Calculations on CoMnO4 (P-1, no. 2) with r2SCAN + spin-orbit coupling yield an orbital moment per Co atom for M ∥ [0.32 1 0.44] of 0.004 μB, an orbital moment per Mn atom for M ∥ [0.32 1 0.44] of -0.013 μB, an orbital moment per Co atom for M ∥ [1 −0.15 −0.02] of 0.021 μB and an orbital moment per Mn atom for M ∥ [1 −0.15 −0.02] of -0.014 μB. Calculations on HgZn3Se2Te2 (P3m1, no. 156) (-1.5% uniaxial strain along [11-20]) with Stillinger-Weber (force field) (remark: without LO-TO splitting) yield a top zone-centre optical mode of 319 cm-1. Calculations on Ba2Cd(BO3)2 (C2/m) (at 300 K) with DFT (r2SCAN) yield a median phonon mean free path for heat conduction of 20 nm, a κ-weighted median phonon speed of 2.3 km/s and a thermal-conductivity-weighted median phonon lifetime of 6.2 ps. With DFT (r2SCAN), we obtain for PtRhF6 (P-1) an E_hull of 36 meV/atom, a cohesion energy of 3.59 eV/atom, a density of 6.88 g/cm3 and an E_form (SOC) of -1.556 eV/atom. With r2SCAN+U, we obtain for La3UO7 (Cmcm, no. 63) an electron effective mass me* along the c direction of 1.8 mₑ. Calculations on N_O in beta-salt of tartar (C2/c, no. 15) (site 8f at 0.17 0.4 0.69) with r2SCAN with HSE06 band edges yield a ZPL (h⁺ capture at q = -1) of 3.41 eV, a dFC (hole capture, initial charge state -1) of 1.25 eV, an average phonon energy ⟨ħω⟩ for hole trapping at a defect of charge -1 of 92 meV, a lower limit of the Huang-Rhys parameter for hole capture at q = -1 of 13.5 and a peak emission energy Eem for hole capture at charge -1 (if radiative) of 2.16 eV. With DFT (r2SCAN), we obtain for ScPd4In3 (I4/mmm, no. 139) a volume-normalized absorption cross section of a small nanosphere in water (400–700 nm) of 19 μm²/μm³ and a volume-normalized absorption cross section of a small nanosphere in water (700–1350 nm) of 6.6 μm²/μm³. Calculations on VAu3 (P4/nmm, no. 129) with DFT (r2SCAN) yield an elastic tensor component C11 of 139 GPa, an elastic tensor component C12 of 126 GPa, an elastic tensor component C13 of 121 GPa, an elastic tensor component C33 of 204 GPa, an elastic tensor component C44 of 52.2 GPa and an elastic tensor component C66 of 84.1 GPa. Calculations on glassy As12Sb31Te5Se52 (at.%) with r2SCAN+rVV10 (remark: a learned potential made the glass) yield a density of 5.109 g/cm3, a Young's modulus E of 17.550 GPa, an average coordination number Z of 2.523, an average bond length d_avg of 2.615 Å and a ΔEf of -0.128 eV/atom. With MACE-MPA-0 (machine-learned potential), we obtain for Cr3Fe2Pt (P3m1) (remark: without LO-TO splitting) a top zone-centre optical mode of 192 cm-1. With DFT (r2SCAN), we obtain for CaNi2Sn (P63/mmc, no. 194) a reflectance at a wavelength of 450 nm of 43 %, a reflectance at a wavelength of 550 nm of 45 %, a reflectance at a wavelength of 633 nm of 46 % and a reflectance at a wavelength of 650 nm of 48 %. With DFT (r2SCAN), we obtain for Ra2TeH2(101) surface (I4/mmm, no. 139) (12.7 Å film) a calculated minimum direct band gap of 2.195 eV. With DFT (r2SCAN), we obtain for Y2MoO6 (P42/mnm) an Y 4d PDOS per atom integrated over occupied states of 1.1, a band center ε_4d − E_VBM of occupied Y states of -2.87 eV, a Mo 4d PDOS per atom integrated over occupied states of 3.3, a band center ε_4d − E_VBM of occupied Mo states of -4.40 eV, an O 2p PDOS per atom integrated over occupied states of 4.9 and a band center ε_2p − E_VBM of occupied O states of -2.26 eV. Calculations on Mg_Cu in SrCuAs (P63/mmc, no. 194) (in the growth that favours it most) with r2SCAN with HSE06 band edges yield an energy of defect formation with the Fermi level at the gap centre of 1.29 eV. Calculations on Na3Ga(HPO4)(PO4)(OH) (C2/m, no. 12) with DFT (r2SCAN) yield a bulk/shear modulus ratio of 2.00, a longitudinal sound velocity vL of 5.99 km/s, a speed of sound (transverse waves) of 3.28 km/s, a vm of 3.66 km/s, a TD of 486 K and a glass limit of κ_lat of 1.4 W m-1 K-1. Calculations on amorphous As40Ge18Se42 with r2SCAN+rVV10 (remark: a learned potential made the glass) yield an average Z*(As) of 0.44 e, an average Z*(Ge) of 2.20 e and an average Z*(Se) of -1.34 e.